Task: estimate the r2SCAN+rVV10 result for a strontium nitride bromide (0001) [R-3m]/germanium(100) [Fd-3m] stack, lattice match 2.
Answer: work of separation 0.428 J/m², shortest distance across 2.64 Å and interface dipole -0.394 eV

Q: What does r2SCAN+rVV10 give for Pm-3m KZnF3(100) on I4/mmm K2MgH4(001)?
A: The work of separation is 1.59 J/m², the shortest distance across is 1.74 Å and the interface dipole is 2.52 eV.

Q: What does r2SCAN+rVV10 give for a ruthenium dioxide (100) [P4_2/mnm]/molybdenum ditelluride (001) [P2_1/m] stack?
A: The work of separation is 0.40 J/m², the shortest distance across is 2.85 Å and the contact potential is 1.02 eV.

Q: What does r2SCAN+rVV10 give for a hafnium disilicide (021) [Cmcm]/BaAg2(011) [Imma] stack?
A: The work of separation is 1.52 J/m², the shortest distance across is 2.49 Å and the contact potential is 2.51 eV.

Task: estimate the r2SCAN+rVV10 result for titanium nitride (001) deposited on Ti-terminated titanium aluminum carbide 312 (0001) (312 MAX structure).
Answer: work of separation 2.83 J/m², work of adhesion (at most twice the metal's surface energy) 2.83 J/m², contact angle 53.9 degrees and spacing 2.15 Å

Task: estimate the r2SCAN+rVV10 result for an iridium trifluoride (0001) [R-3c]/gallium oxide (0001) [R-3c] stack, lattice match 2.
Answer: work of separation 2.28 J/m², shortest distance across 1.90 Å and interface dipole 2.21 eV

Task: estimate the r2SCAN+rVV10 result for a ZrPtGe(001) [Pnma]/titanium(0001) [P6_3/mmc] stack.
Answer: work of separation 4.44 J/m², shortest distance across 2.47 Å and contact potential -0.19 eV

Q: What does r2SCAN+rVV10 give for an argon(110) [Fm-3m]/Bi2GeO5(100) [Cmc2_1] stack?
A: The work of separation is 0.0884 J/m², the shortest distance across is 3.25 Å and the interface dipole is -0.0875 eV.

Task: estimate the r2SCAN+rVV10 result for P42/mnm TaO2(100) on P3121 Se(10-10) (remark: this method failed a lab check: work of separation).
Answer: work of separation 1.01 J/m²

Q: What does r2SCAN+rVV10 give for Pnma SnS(100) on P3121 Te(10-10)?
A: The work of separation is 0.325 J/m², the shortest distance across is 3.41 Å and the interface dipole is -0.0794 eV.

Task: estimate the r2SCAN+rVV10 result for a NdZn(110) [Pm-3m]/nickel nitride (11-21) [P6_322] stack.
Answer: work of separation 3.30 J/m² and shortest distance across 2.22 Å

Task: estimate the r2SCAN+rVV10 result for P42/mnm MgF2(110) on R3c Ag3AsSe3(11-20).
Answer: work of separation 0.362 J/m², shortest distance across 2.43 Å and interface dipole -0.0182 eV